Crystal	Symmetry	Method	Result
W$_{2}$TiGeSi$_{5}$	I4mm	PBEsol	cell volume (Z = 2) 247.9 Å³; volume per atom 13.77 Å³
Sm$_{2}$MoMn$_{3}$Si$_{4}$	P$\bar{4}$m2	r2SCAN	unit cell volume (10 atoms) 175.6 Å³
Sn$_{3}$Sb$_{2}$Se$_{3}$Te$_{3}$	C2/m	MACE-MPA-0 (machine-learned potential)	conventional cell volume (22 atoms) 671.5 Å³
LaIrB	P2$_{1}$3	r2SCAN	unit cell volume 216.5 Å³; number of formula units Z 4